When GeSrTe<sub>3</sub> (P2<sub>1</sub>/c, monoclinic) is calculated with r2SCAN+rVV10, the distance to the next valence band is 0.00 eV.